Calculated properties

With PBEsol, we obtain for monoclinic aluminum niobate a conventional cell volume (24 atoms) of 282.3 Å³.
Calculations on HfZrCN (Pmma) with SCAN yield a unit-cell volume (Z = 2) of 97.17 Å³ and a volume per atom of 12.15 Å³.
With HISS, we obtain for Na₂Pd₃ (Immm) a cell volume V of 207.1 Å³ and a number of atoms in the cell of 10.
With r2SCAN, we obtain for ordered Mg₀.₂₅Cd₀.₂₅Zn₀.₅Te (I-4) a unit cell volume of 502.7 Å³, a number of atoms in the cell of 16 and a volume per atom of 31.42 Å³.
With SevenNet-0 (machine-learned potential), we obtain for SrBr₂ (strontium bromide) (P4₂/mnm) a unit-cell volume of 241.1 Å³ and a number of atoms in the cell of 6.
Calculations on Pb₄V₂O₄(Se₂O₅)(SeO₃)₄ (Fdd2) with HSE06 yield a volume of the conventional unit cell of 4256 Å³ and a number of atoms in the cell of 264.
With r2SCAN, we obtain for Pb5Sn2Te8 (P-3m1) a unit-cell volume of 510.0 Å³ and a number of formula units Z of 1.
With r2SCAN, we obtain for Ca3PdGa3Ge2 (P-62m) a unit cell volume (Z = 1) of 182.5 Å³ and a volume per atom of 20.28 Å³.
Calculations on Cr₂Si₂O₇ (P-31m) with r2SCAN+U yield a unit cell volume of 131.2 Å³, a number of atoms in the cell of 11 and a volume per atom of 11.93 Å³.
Calculations on D022 VNi₃ (I4/mmm) with r2SCAN yield a unit cell volume of 86.80 Å³, a number of formula units Z of 2 and a volume per atom of 10.85 Å³.
Calculations on YPt₅P (P4/mmm) with r2SCAN yield a volume of the conventional unit cell (7 atoms) of 114.9 Å³.
With optPBE-vdW, we obtain for MgIn₂Se₄ (magnesium indium selenide) (I-4) a cell volume V (14 atoms) of 414.4 Å³.
With CHGNet 0.3.0 (machine-learned potential), we obtain for BiSbO₄ (bismuth antimonate) (Cmmm) a volume of the unit cell (Z = 2) of 176.4 Å³.
Calculations on Ti₂V₂CN₃ (Cmmm) with LDA yield a unit-cell volume (16 atoms) of 140.9 Å³.
With r2SCAN, we obtain for Pt₃In₂ (Pnma) a unit cell volume (Z = 4) of 368.4 Å³.
Calculations on LaPdAuZn (R3m) with SevenNet-l3i5 (machine-learned potential) yield a volume of the unit cell (hexagonal axes, Z = 3) of 261.5 Å³.
With PBEsol, we obtain for ScPb₂BiO₆ (Fm-3m) a unit cell volume of 562.7 Å³ and a number of formula units Z of 4.
Calculations on SrZn₂As₂ (Pnma) with r2SCAN yield a volume of the unit cell of 439.0 Å³ and a number of atoms in the cell of 20.
With PBE, we obtain for chalcopyrite CuAlS2 (I-42d) a unit cell volume (16 atoms) of 300.5 Å³.
With r2SCAN+rVV10, we obtain for Na2SrSe2 (P-3m1) a conventional cell volume of 136.6 Å³ and a number of atoms in the cell of 5.
Calculations on CdZn₅S₅Se (P3m1) with PBEsol yield a volume of the conventional unit cell of 247.7 Å³ and a number of atoms in the cell of 12.
Calculations on Mg₂IrPtCu₄ (I4/mmm) with PBEsol yield a volume of the conventional unit cell (16 atoms) of 212.5 Å³.
Calculations on ordered Rb₀.₅Li₀.₅HCl₂ (I422) with SevenNet-0 (machine-learned potential) yield a volume of the conventional unit cell (16 atoms) of 363.7 Å³.
Calculations on ZnV4O11 (C2/m) with r2SCAN yield a cell volume of 417.6 Å³, a number of atoms in the cell of 32 and a volume per atom of 13.05 Å³.